First-principles data

At the DFT-PBEsol level, FePt2Ni (P4/mmm) shows a magnetic moment of 4.66 μB/formula unit.
According to DFT (LDA), V₄GaS₈ (F4̄3m) has a M_tot per f.u. of 4.67 Bohr magnetons.
According to r²SCAN+U, ZnFeI2F2 (I4122) has a magnetic moment of 0.00 μB/formula unit.
At the DFT-r2SCAN level, SrIn₂GeO₆ (P1̄) shows a net magnetic moment of 0.00 μB/formula unit.
According to r²SCAN+rVV10, Ba₂LaO₃ (Immm) has a net moment per formula unit of 0.00 μB.
At the WC level, cubic SrRuO₃ (Pm3̄m) shows a total spin moment of 1.26 μB/formula unit.
According to r²SCAN+rVV10, HgTeI (C2/m) has a magnetic moment of 0.00 μB per formula unit.
At the DFT-r2SCAN level, LaPtSb (F4̄3m) shows a magnetic moment of 0.00 μB/formula unit.
According to r²SCAN+rVV10, Co3Si (Fm-3m) has a magnetic moment of 4.19 μB/formula unit.
At the AM05 level, BaNi₂Ti₂O₇ (I4/mmm) (remark: not the ground state) shows a magnetic moment per formula unit of 3.57 μB.
According to DFT-r2SCAN, GeSi31 (I-43m) has a net magnetic moment of 0.00 μB/formula unit.
According to DFT-r2SCAN, SrCaCoMoO₆ (P4₂/m) (remark: another spin order may be lower) has a magnetic moment of 3.0 μB/formula unit.
According to r²SCAN+rVV10, C₄H₄CuN₃O₃ (Pnma) has a M_tot per f.u. of 0.00 Bohr magnetons.
According to DFT-r2SCAN, LiLaTi₂O₆ (Pmmm) has a net magnetic moment of 0.00 μB per formula unit.
According to DFT-r2SCAN, Sc₆Co₅ (Immm) has a M_tot per f.u. of 0.00 Bohr magnetons.
At the r²SCAN+rVV10 level, CoMn₂S₃ (Cc) shows a net magnetic moment of 0.00 μB per formula unit.
At the r²SCAN+rVV10 level, Sc₃TiMnP₅ (R3̄m) (remark: the magnetic order is undecided) shows a net magnetic moment of 3.40 μB/formula unit.
According to DFT-HSE06, Li₂MgZnSb₂ (Pmc2₁) has a total magnetic moment of 0.00 μB/formula unit.
At the DFT-HSE06 level, MnCo₃Pt₂Ni₂ (P4̄m2) (remark: another spin order may be lower) shows a net moment of 12.35 μB/formula unit.
According to DFT-r2SCAN, YNiSn (Pnma) has a M_tot of 0.00 μB per formula unit.
According to DFT-r2SCAN, La₃Zn₃Ge (Imm2) has a net moment of 0.00 μB/formula unit.
According to DFT-PBE, CaBrCl (Pmn2₁) has a total magnetic moment of 0.00 μB per formula unit.
At the DFT-r2SCAN level, MgWNi₆ (P4/mmm) shows a total magnetic moment of 0.00 μB/formula unit.
At the DFT-r2SCAN level, Ti₃MnFe₂N (Fd3̄m) shows a net magnetic moment of 3.72 μB/formula unit.